We ran r²SCAN+U+rVV10 on NaTi$_2$I$_6$ [C2, #5] and found that its effective density of states in the valence band at room temperature is 1.9e+20 cm^-3, its separation of the two highest valence bands in the VBM spin channel is 0.13 eV and its energy offset to the valence-band maximum of the other spin channel is 1.22 eV.

We ran DFT-r2SCAN on BaMo$_2$O$_5$(SeO$_3$)$_2$ [Cmc2$_1$, #36] (remark: signs depend on the cell's orientation) and found that its d33 coefficient for second-harmonic generation is -10.7 pm/V, its d32 coefficient for second-harmonic generation is 0.82 pm/V and its d31 coefficient for second-harmonic generation is -0.64 pm/V.

We ran HSE06+BSE on LiAgMoO$_4$ [I$\bar{4}$, #82] and found that its ground-state direct-exciton binding energy is 1.463 eV, its E$_X$ (lowest bright state) is 3.186 eV and its 589 nm refractive index with excitonic contributions included is 2.011.

We ran PET-MAD-S 1.6 (machine-learned potential) on TaW$_2$Mo$_4$ [I4mm, #107] and found that its E$_f$ is -0.05 eV atom⁻¹.

We ran DFT-r2SCAN on Mo$_6$Ni$_6$C [Fd$\bar{3}$m, #227] and found that its total magnetic moment per atom is 0.00 μB/atom.

We ran DFT-r2SCAN on HfTi$_3$Sb$_2$As$_2$ [P3m1, #156] and found that its average Bader volume of Hf is 14.8 Å^3, its average Bader volume of Ti is 11.0 Å^3, its average Bader volume of Sb is 30.2 Å^3 and its average Bader volume of As is 24.9 Å^3.

When titanium tritelluride [P2$_1$/m, #11] is calculated with rev-vdW-DF2, the E$_f$ is -0.51 eV atom⁻¹.

When La$_2$Ac$_4$O$_6$Te$_3$ [Fmmm, #69] is calculated with r²SCAN+rVV10, the shear modulus G is 36 GPa and the Young's modulus is 93 GPa.

We ran OFR2 on ReRhCoSi [F-43m] and found that its volume is 12.9 Å^3/atom.

When FePtF$_6$ [P$\bar{3}$1c, #163] (spins ferromagnetic) is calculated with DFT-r2SCAN, the near-Fermi-level density of states (DOS, window half-width ≈ 0.4 eV) is 0.304 states/eV per atom, the near-E$_F$ spin polarization is -99.87 % and the largest atomic spin magnetic moment is 3.991 μ_B.

When Sc$_3$Mg$_3$PtSi$_2$ [P$\bar{6}$2m, #189] is calculated with DFT-r2SCAN (remark: metallic, and in good metals electrons carry most of the heat), the Pugh ratio (K/G) is 1.53, the compressional wave velocity is 6.11 km s⁻¹, the transverse speed of sound is 3.61 km s⁻¹, the Debye sound velocity v$_D$ is 4.00 km s⁻¹, the θ$_D$ is 447 K and the minimum lattice thermal conductivity κ$_{min}$ is 1.0 W/(m K).

We ran r²SCAN+rVV10 on ZrSn$_2$Se$_4$ [Pbam, #55] and found that its Pugh ratio (K/G) is 1.81, its compressional wave velocity is 2.62 km s⁻¹, its transverse speed of sound is 1.48 km s⁻¹, its Debye sound velocity v$_D$ is 1.64 km s⁻¹, its θ$_D$ is 160 K and its minimum lattice thermal conductivity κ$_{min}$ is 0.33 W/(m K).

When ZrCuSi$_2$ [P4/nmm, #129] (on the lattice of ZrCuGe2) is calculated with MACE-MPA-0 (machine-learned potential), the min. optical phonon freq. at Γ (imag. as negative) is 114.7 cm^-1.

When the (010) face of LiCaCuGeS$_4$ [Pc, #7] is calculated with DFT-r2SCAN, the specific surface energy is 0.26 J m-2.

When the (010) face of rankinite (tricalcium disilicate) (terminated by Ca over Ca, Ca and 3 O, from the bulk band edges) is calculated with DFT-HSE06, the valence band maximum below the vacuum level is 6.12 eV.

When CsRb$_2$TcO$_4$ [I$\bar{4}$2m, #121] is calculated with DFT-r2SCAN (remark: doubtful: the cell and its end members may not have kept one structure), the mixing energy relative to Cs$_3$TcO$_4$ and Rb$_3$TcO$_4$ in the I$\bar{4}$2m structure is -10.20 meV atom⁻¹.

We ran DFT-HSE06 on Ni$_{\mathrm{Si}}$ in amorphous Hf$_2$Si$_2$N$_2$O$_5$ (mean over sites) (remark: this method failed its lab check in oxides; a learned potential made the glass) and found that its (3-/2-) defect level above the top of the valence band is 3.84 eV and its (3-/2-) defect level below the bottom of the conduction band is 0.55 eV.

When HfCuGa [P6$_3$mc, #186] is calculated with DFT-r2SCAN, the Drude plasma frequency is 2.69 eV, the root-mean-square Fermi velocity is 4.84 ×10⁵ m/s, the ρ·λ is 35.1 ×10⁻¹⁶ Ω m², the plasma frequency along the direction where it is lowest is 1.96 eV, the ω$_p$,max is 2.99 eV and the ρλ product along the best axis is 29.3 ×10⁻¹⁶ Ω m².

When TiTa$_3$Mn$_4$ [P4/mmm, #123] is calculated with DFT-r2SCAN, the shear modulus G is 99.8 GPa, the Young's modulus is 261 GPa, the lateral contraction ratio ν is 0.31, the volumetric mass density is 12.1 g/cc, the K is 226 GPa and the universal anisotropy index (5G_V/G$_R$ + K$_V$/K$_R$ − 6) is 0.83.

We ran DFT-HSE06 on titania [Ama2, #40] (on the lattice of GeO2) and found that its theoretical band-gap energy is 5.66 eV. In the lab, unstrained TiO2 (anatase, I41/amd) shows a band gap of 3.2 eV (bulk).

When KCu$_2$F$_5$ [C2/c, #15] is calculated with DFT-r2SCAN, the separation of the two highest valence bands in the VBM spin channel is 0.55 eV.

We ran DFT-r2SCAN on TbCl2F [C2/c] (at 600 K) and found that its median free path ℓ of the phonons that carry heat is 4.7 nm, its median velocity of the phonons responsible for heat conduction is 2.3 km s⁻¹ and its median heat-carrier lifetime is 2.0 ps.

We ran DFT-r2SCAN on CaScAl4 [F-43m] and found that its L* is 83, its a* is -7, its colour coordinate b* is 5 and its CIELAB chroma C* is 9.

When CoHf2N2 [I4/mmm] (compare: mixture) is calculated with RPBE, the GGA-RPBE atomic volume is 12.05 Å^3/atom, the energy of formation E$_f$ at the RPBE level is -1.212 eV atom⁻¹ and the maximum atomic moment m$_{max}$ at the RPBE level is 0.77 μ_B.

When NbPd$_{15}$Sn$_4$ [P4/mmm, #123] is calculated with DFT-r2SCAN, the Drude plasma frequency is 1.90 eV, the root-mean-square Fermi velocity is 3.94 ×10⁵ m/s, the ρ·λ is 56.2 ×10⁻¹⁶ Ω m², the plasma frequency along the direction where it is lowest is 1.23 eV, the ω$_p$,max is 2.16 eV and the ρλ product along the best axis is 43.1 ×10⁻¹⁶ Ω m².

When Sc$_3$Rh$_2$Ag [P4/mmm, #123] is calculated with DFT-r2SCAN, the optical reflectivity R at 450 nm is 30 %, the optical reflectivity R at 550 nm is 40 %, the optical reflectivity R at 633 nm is 54 % and the optical reflectivity R at 650 nm is 56 %.

We ran DFT-r2SCAN on CaPd$_4$ZnGa$_2$ [R$\bar{3}$m, #166] and found that its resistivity–mean free path product along the worst axis is 19.4 ×10⁻¹⁶ Ω m².

When YTi4Co5 [P4/mmm] is calculated with DFT-r2SCAN, the resistivity–mean free path product along the worst axis is 21.9 ×10⁻¹⁶ Ω m² and the spin polarization of the current is 66 %.

When V$_{\mathrm{Te}}$ in Zn$_5$TeSe$_4$ [I$\bar{4}$m2, #119] (in the growth that favours it most) is calculated with r²SCAN with HSE06 band edges, the defect formation enthalpy with the Fermi energy at midgap is 1.81 eV.

We ran DFT-r2SCAN on Mg$_6$Ir$_2$Zn [P4$_2$/mnm, #136] and found that its Ir 5d PDOS per atom integrated over occupied states is 8.8, its centre of gravity of the occupied Ir 5d states with respect to the Fermi energy is -2.29 eV, its Zn 3d PDOS per atom integrated over occupied states is 10 and its centre of gravity of the occupied Zn 3d states with respect to the Fermi energy is -7.92 eV.

We ran DFT-r2SCAN on cadmium uranate [R$\bar{3}$m, #166] and found that its d$_{NN}$(U–O) is 1.99 Å and its d$_{NN}$(Cd–O) is 2.42 Å.

We ran DFT-r2SCAN on Cu$_3$TiTa$_3$O$_{11}$ [Cc, #9] (temperature: 300) and found that its LTC in the direction of easiest heat flow at room temperature from the phonon Boltzmann equation at the r2SCAN level is 2.19 W/(m K), its average LTC at room temperature excluding isotope scattering, from r2SCAN Boltzmann transport calculations is 1.61 W/(m K), its relative weight of four-phonon processes in the scattering of heat-conducting phonons at room temperature (r2SCAN Boltzmann transport) is 19.6 %, its r2SCAN BTE mean free path Λ$_{50}$ at 50% thermal conductivity accumulation at room temperature is 3.1 nm, its κ$_{ph}$,a (300 K, r2SCAN BTE) is 1.29 W/(m K) and its lattice thermal cond. κ$_{latt}$ ∥ b (T = 300 K, r2SCAN, Boltzmann eq.) is 1.35 W/(m K).